First-principles data

## double perovskite Sr$_2$DyNbO$_6$
r²SCAN results
rms displacement of Sr along the a axis at 298 K: 0.087 Å
root-mean-square displacement of strontium atoms along b at 298 K: 0.089 Å
root-mean-square displacement of strontium along the c axis at 298 K: 0.088 Å
rms displacement of Dy along the a axis at 298 K: 0.063 Å
root-mean-square displacement of dysprosium atoms along b at 298 K: 0.062 Å
root-mean-square displacement of dysprosium along the c axis at 298 K: 0.064 Å